With HSE06, we obtain for a substitutional Cl impurity at the S site (ClS) in perovskite CaHfS3 (Wyckoff site 4c, atomic coordinates 0.47, 0.25, 0.62) a (+1/0) charge transition level above the VBM of 2.34 eV and a (+1/0) charge transition level below the CBM of 0.00 eV.

With HSE06, we obtain for the (102) surface of Cu2BeSiSe4 (I-42m) (ending in Cu2BeSiSe4 over Cu2BeSiSe4, from the bulk band edges) an E_vac − E_CBM of 4.0 eV.